Simulation summary

crystal, symmetry, theory, DOS at the Fermi level (SOC included) [per eV per atom]
Ca3Au2Al9, #71, r²SCAN, 0.34
HfRuSn, #62, r²SCAN, 0.18
Co3Sn4, #12, r²SCAN, 0.50
SrPd4SbAs2, #123, r²SCAN, 0.42